First-principles data

Q: What does r2SCAN+rVV10 give for Sr2SeS in R-3m?
A: The bulk modulus B0 is 50 GPa.